Simulation summary

We ran r2SCAN meta-GGA on RhPt2 [Immm, No. 71] and found that its lightness in the CIE L*a*b* color space is 89, its CIELAB a* is -1, its colour coordinate b* is 3 and its C* value in CIELAB color space is 3.